DFT results

1. Sr2CmRuO6 (P21/c): r²SCAN main component V$_{zz}$ of the EFG tensor at Sr -4.59 ×10²¹ V/m², η of the EFG at Sr 0.33, Sr quadrupolar coupling constant C$_Q$ (absolute value) 33.9 MHz, highest nuclear quadrupole resonance frequency of strontium 5.59 MHz, main component V$_{zz}$ of the EFG tensor at Ru 0.65 ×10²¹ V/m², η of the EFG at Ru 0.42
2. BiBa$_3$Sb$_2$O$_9$ (#164): r²SCAN luminous transmittance T$_{lum}$ for a 10 nm thin film 85 %, energy width ΔE of the hyperbolic window 0.26 eV, average interband ε₂ between 800 and 2500 nm 1.2